First-principles data

Calculations on Ni5Rh6Cu (Immm) with r²SCAN yield a magnetization of 0.78 T and a P(E_F) of -48 %.
Calculations on half-Heusler BiRhTi (at 300 K) with r²SCAN yield a frequency ω at which the normalized cumulative κ_L reaches 50% of 56 cm-1 and a frequency ω at which the normalized cumulative κ_L reaches 90% of 93 cm-1.